DFT results

Crystal & Symmetry & Case & Theory & Remark & Result \\
\hline
W3Mo & P4/mmm & (100) surface, ending in 2 W over WMo & r2SCAN meta-GGA & - & vacuum work function 4.88 eV \\
TbInSb2 & P63/mmc & - & r2SCAN+rVV10 & 4f moments left out & magnetic moment 0.00 Bohr magnetons per atom \\